With r²SCAN+U, we obtain for the manganese niobium oxide MnNb4O12 [P1, No. 1] an elastic stiffness C44 of 47.3 GPa, an elastic stiffness C55 of 50.0 GPa, an elastic stiffness C66 of 65.5 GPa, an elastic stiffness C14 of 7.5 GPa, an elastic stiffness C15 of -1.0 GPa and an elastic stiffness C16 of -0.1 GPa.
With DFT (r2SCAN), we obtain for the strontium niobium oxide SrNb4O8 [Cm, No. 8] an elastic stiffness C44 of 99.9 GPa, an elastic stiffness C55 of 115 GPa, an elastic stiffness C66 of 103 GPa, an elastic stiffness C15 of -41.7 GPa, an elastic stiffness C25 of -9.6 GPa and an elastic stiffness C35 of -35.9 GPa.